Computed values

Calculations on Zn2AgF5 [Cmcm] with HSE yield a unit cell volume of 428.0 Å³ and a number of formula units Z of 4.
Calculations on NaCl-type BaSe with PET-OMat-S (machine-learned potential) yield a unit cell volume of 299.1 Å³ and a number of formula units Z of 4.
Calculations on TiP [P-6m2] with MACE-MPA-0 (machine-learned potential) yield a conventional cell volume (2 atoms) of 31.09 Å³.
Calculations on Ta3Ru [P4/nmm] with r²SCAN yield a unit cell volume of 134.4 Å³ and a number of formula units Z of 2.
Calculations on tetragonal LuTaO$_{4}$ [P$\bar{4}$m2, no. 115] with MACE-MPA-0 (machine-learned potential) yield a volume of the unit cell (6 atoms) of 66.96 Å³ and a volume per atom of 11.16 Å³.
Calculations on monoclinic In$_{2}$(CN$_{2}$)$_{3}$ [C2, no. 5] with r²SCAN yield a cell volume V of 1852 Å³, a number of formula units Z of 12 and a volume per atom of 14.03 Å³.
Calculations on monoclinic Cd$_{3}$SSe$_{2}$ [Cm, no. 8] with Stillinger-Weber (force field) yield a volume of the conventional unit cell of 640.9 Å³ and a number of formula units Z of 4.
Calculations on tetragonal ThRhP [I4$_{1}$md, no. 109] with r²SCAN yield a unit-cell volume of 238.3 Å³ and a number of atoms in the cell of 12.
Calculations on triclinic Zr$_{2}$AlSb$_{2}$ [P1, no. 1] with r2SCAN+rVV10 yield a conventional cell volume (Z = 16) of 1732 Å³.
With r2SCAN+rVV10, we obtain for NiSO4·4H2O [P1] a cell volume V of 140.9 Å³ and a number of formula units Z of 1.
With r²SCAN, we obtain for trigonal Sc$_{2}$TaC$_{2}$ [P$\bar{3}$m1, no. 164] a conventional cell volume of 72.10 Å³, a number of atoms in the cell of 5 and a volume per atom of 14.42 Å³.
Calculations on cubic ordered Y$_{2}$Mg$_{0.5}$Zn$_{0.5}$Se$_{4}$ [F$\bar{4}$3m, no. 216] with GGA-PBEsol yield a unit cell volume (56 atoms) of 1498 Å³.
Calculations on tetragonal KNaO [P4/nmm, no. 129] with WC yield a volume of the conventional unit cell of 98.39 Å³ and a number of formula units Z of 2.
Calculations on cubic K$_{3}$TeH [Pm$\bar{3}$m, no. 221] with GGA-PBEsol yield a cell volume V (Z = 1) of 147.5 Å³.
With r²SCAN, we obtain for hcp Os a unit cell volume of 28.10 Å³ and a number of atoms in the cell of 2.
Calculations on orthorhombic AgFeSe$_{2}$ [Pmc2$_{1}$, no. 26] with r2SCAN+rVV10 yield a cell volume V of 188.6 Å³, a number of atoms in the cell of 8 and a volume per atom of 23.57 Å³.
With r²SCAN, we obtain for monoclinic PdNiGeSi [Pm, no. 6] a unit cell volume of 112.1 Å³ and a number of formula units Z of 2.
With MACE-MPA-0 (machine-learned potential), we obtain for TaRu2Al5 [I4/mmm] a conventional cell volume (16 atoms) of 240.5 Å³.
Calculations on tetragonal YFeSi$_{3}$ [I4mm, no. 107] with r²SCAN yield a conventional cell volume (10 atoms) of 156.5 Å³.
With r2SCAN+rVV10, we obtain for monoclinic CaLaY$_{2}$Se$_{4}$ [P2/m, no. 10] a unit cell volume of 201.4 Å³, a number of formula units Z of 1 and a volume per atom of 25.18 Å³.
Calculations on tetragonal Tl$_{2}$CdSiTe$_{4}$ [I$\bar{4}$2m, no. 121] with HSE yield a volume of the conventional unit cell of 523.5 Å³, a number of formula units Z of 2 and a volume per atom of 32.72 Å³.
Calculations on rhombohedral CdCTe$_{2}$ [R3m, no. 160] with rev-vdW-DF2 yield a cell volume (hexagonal axes, Z = 3) of 289.0 Å³.
With GGA-PBE, we obtain for MnCu4Al5 [Imma] a unit cell volume of 538.4 Å³, a number of formula units Z of 4 and a volume per atom of 13.46 Å³.
Calculations on monoclinic Sc$_{2}$TiSiO$_{7}$ [Cm, no. 8] with GGA-PBEsol yield a volume of the unit cell (Z = 2) of 269.1 Å³ and a volume per atom of 12.23 Å³.